| Formula | Symmetry | System | Functional | Remark | Result |
|---|---|---|---|---|---|
| In2AuAgS4 | No. 121 | - | r²SCAN+rVV10 | - | formation energy from the elements -0.45 eV/atom |
| Ti2GeO6 | No. 72 | p-type transport | HSE06+SOC | The holes are so heavy that they may hop rather than move in bands, which the calculation assumes | Seebeck coefficient (1e+18 cm⁻³ doping, 600 K) 809 μV K⁻¹; Seebeck coefficient (1e+19 cm⁻³ doping, 600 K) 610 μV K⁻¹; Seebeck coefficient (1e+20 cm⁻³ doping, 600 K) 412 μV K⁻¹; Seebeck coefficient (1e+21 cm⁻³ doping, 600 K) 217 μV K⁻¹ |
| SnZnKRb | No. 11 | - | PBEsol | without LO-TO splitting | top zone-centre optical mode 235 cm^-1 |
| InScS2 | No. 194 | +1% biaxial strain parallel to (10-10) | LDA | - | hole effective mass (harmonic mean over directions) 0.291 m₀ |
| Heusler AlMnRh2 | - | - | r²SCAN | - | bulk modulus B 198 GPa |
| InRu4Ti3 | No. 166 | - | r²SCAN | - | bulk modulus B 217 GPa |
| Mn3Pb2O8 | No. 12 | - | r²SCAN+U+rVV10 | - | Curie transition temperature 8.0 K; T_MFA 47 K; Curie–Weiss θ 46 K; total magnon bandwidth W_mag 17 meV |
| MnCr3P4O16 | No. 6 | - | r²SCAN+U | - | stiffness coefficient c44 68.7 GPa; stiffness coefficient c55 63.5 GPa; stiffness coefficient c66 48.5 GPa; stiffness coefficient c15 0.8 GPa; stiffness coefficient c25 0.6 GPa; stiffness coefficient c35 2.2 GPa |